Computed values

* film of ScGe(111) on Ta2GaC(0001): r2SCAN+rVV10 work per unit area to separate the interface into two free surfaces 3.71 J/m2, shortest nearest-neighbour distance across the interface 2.62 Å, work function of ScGe minus that of Ta2GaC -0.92 eV
* film of IrO2(110) on BaF2(111), fit 2: r2SCAN+rVV10 (remark: this method failed a lab check: work of separation) work per unit area to separate the interface into two free surfaces 1.37 J/m2
* film of MgO(100) on GaGeTe(0001): r2SCAN+rVV10 work per unit area to separate the interface into two free surfaces 0.291 J/m2, shortest nearest-neighbour distance across the interface 3.38 Å, interfacial dipole energy 0.0340 eV
* film of Sb(0001) on Th(111): r2SCAN+rVV10 work per unit area to separate the interface into two free surfaces 1.27 J/m2, shortest nearest-neighbour distance across the interface 3.13 Å, work function of Sb minus that of Th 0.54 eV
* film of ZnSnSb2(110) on ScPdSb(110): r2SCAN+rVV10 work per unit area to separate the interface into two free surfaces 1.83 J/m2, shortest nearest-neighbour distance across the interface 2.68 Å, interfacial dipole energy 0.200 eV
* film of CoSi(100) on Pt2Si(100): r2SCAN+rVV10 work per unit area to separate the interface into two free surfaces 2.98 J/m2, shortest nearest-neighbour distance across the interface 2.22 Å, work function of CoSi minus that of Pt2Si -0.71 eV
* P21/m HfS3(001) on F-43m TiPtSn(110): r2SCAN+rVV10 work per unit area to separate the interface into two free surfaces 1.24 J/m2, shortest nearest-neighbour distance across the interface 2.46 Å, interfacial dipole energy 0.665 eV
* film of Nb2B3(010) on KO(010): r2SCAN+rVV10 (remark: this method failed a lab check: work of separation) work per unit area to separate the interface into two free surfaces 2.91 J/m2
* film of LaMg3(100) on AlInP2(100) [zincblende (110)]: r2SCAN+rVV10 (remark: this method failed a lab check: work of separation) work per unit area to separate the interface into two free surfaces 1.77 J/m2
* film of SrY2O4(001) on tetragonal HfO2(100): r2SCAN+rVV10 work per unit area to separate the interface into two free surfaces 2.21 J/m2, shortest nearest-neighbour distance across the interface 2.07 Å, interfacial dipole energy 0.10 eV
* film of Ti3AlN(100) on Cu(111), fit 4: r2SCAN+rVV10 work per unit area to separate the interface into two free surfaces 3.22 J/m2, shortest nearest-neighbour distance across the interface 2.38 Å, work function of Ti3AlN minus that of Cu -0.707 eV
* P63/mmc Os(10-10) on P63/mmc PtSn(10-10): r2SCAN+rVV10 work per unit area to separate the interface into two free surfaces 3.35 J/m2, shortest nearest-neighbour distance across the interface 2.71 Å, work function of Os minus that of PtSn 0.71 eV
* film of TaC(100) on PtGe2(101): r2SCAN+rVV10 work per unit area to separate the interface into two free surfaces 1.81 J/m2, shortest nearest-neighbour distance across the interface 2.22 Å, work function of TaC minus that of PtGe2 -0.85 eV
* film of LaCu2(10-11) on CsF(100): r2SCAN+rVV10 (remark: this method failed a lab check: work of separation) work per unit area to separate the interface into two free surfaces 0.560 J/m2
* film of Ga2AsP(100) [zincblende (110)] on Sr2B2O5(001), fit 2: r2SCAN+rVV10 work per unit area to separate the interface into two free surfaces 1.17 J/m2, shortest nearest-neighbour distance across the interface 1.99 Å, interfacial dipole energy 3.18 eV
* film of Ta2O5(100) on cubic ZnS(110): r2SCAN+rVV10 work per unit area to separate the interface into two free surfaces 0.42 J/m2, shortest nearest-neighbour distance across the interface 2.05 Å, interfacial dipole energy -0.29 eV